DFT-r2SCAN gives BiCsO2 in C2/c an O2 release energy of 4.71 eV per molecule and a mass loss as O2 in the first decomposition step of 6.0 %.